First-principles data

According to DFT (PBEsol), a (001) slab of Co6Cu (space group C2/m) (22.0 Å thin film) has a work function Φ of 4.58 eV.
At the r2SCAN+rVV10 level, glassy In5Ge36Se59 (remark: a learned potential made the glass) shows a mass density (ρ) of 4.628 g/cm^3, a modulus of elasticity of 23.834 GPa, a mean coordination number of 2.897, an average bond distance of 2.462 Å and a ΔEf of -0.227 eV/atom.
According to r2SCAN meta-GGA, TaNi12Si3 (space group P4/mmm) has a Ta 5d projected DOS at the Fermi level (states/eV per Ta atom) of 0.099, a Ni 3d projected DOS at the Fermi level (states/eV per Ni atom) of 0.21 and a Si 3p projected DOS at the Fermi level (states/eV per Si atom) of 0.18.
According to r2SCAN meta-GGA, hexagonal TbPdAl has a ρλ along the worst axis of 24.0 ×10⁻¹⁶ Ω m².
At the r2SCAN meta-GGA level, a Sc2Sb/GaN(000-1) stack shows an interface energy of -0.09 J/m².
According to G₀W₀@r2SCAN+U, Cu3HgMnSbO6 (space group P1) (start: r²SCAN+U) has a conduction band edge spin splitting (G0W0 on r2SCAN+U) of 0.00 eV and a spin splitting ΔE_VBM (G₀W₀/r²SCAN+U) of 0.00 eV.
According to PET-OMAD-S (machine-learned potential), ordered WGe0.5Si1.5 (space group P4/nmm) has a min. optical phonon freq. at Γ (imag. as negative) of 125.0 1/cm.
At the r2SCAN meta-GGA level, Nb3GaC (space group Cmcm) shows a magnetization M of 0.00 μ_B/atom.
At the DFT (PBEsol) level, delafossite CuScO2 (space group R-3m) shows an incompressibility of 149 GPa.
According to DFT (PBEsol), CoIr3Sb4Se4 (space group R3) has a min. optical phonon freq. at Γ (imag. as negative) of 97.72 1/cm.
According to DFT (PBEsol), LaY2LuO6 (space group P3m1) has a stiffness matrix element C13 of 101.0 GPa, a stiffness matrix element C33 of 168.4 GPa, a stiffness matrix element C44 of 80.28 GPa, a Poisson's ratio (Hill) of 0.370, a longitudinal wave velocity of the polycrystalline aggregate of 5.305 km/s and a transverse acoustic velocity vT in polycrystalline form of 2.408 km/s.
According to r2SCAN meta-GGA, CsTiBO4 (space group P63mc) has a magnetization M of 0.00 μ_B/atom.
According to r2SCAN's bands fitted to HSE06's (with spin-orbit coupling), ordered Hg0.25Zn0.75Te (space group Pmn21) has a bandgap of the input band structure (HSE06 with SOC) of 1.37 eV.
At the HSE06 hybrid DFT level, BaCuP (space group I41md) shows a calculated minimum vertical gap between the valence and conduction bands of 0.91 eV and a calculated band gap including spin-orbit coupling of 0.89 eV.
According to r2SCAN meta-GGA, CaCTeO5 (space group Pbca) has a principal component of the electric field gradient at the calcium site of 1.80 ×10²¹ V/m², an EFG asymmetry (Ca) of 0.67, an absolute value of the nuclear quadrupole coupling constant of calcium of 1.78 MHz, a maximum calcium nuclear quadrupole resonance (NQR) frequency of 0.363 MHz, a principal component of the electric field gradient at the carbon site of 2.99 ×10²¹ V/m² and an EFG asymmetry (C) of 0.24.
According to HSE06 hybrid DFT, the point defect V_{Al} in BaAl4S7 (space group Pmn21) (site multiplicity 4, Wyckoff letter b, coordinates 0.25, 0.18, 0.42) has a trap level Et − Ev (-/3-) of 2.16 eV and a trap depth Ec − Et (-/3-) of 1.99 eV.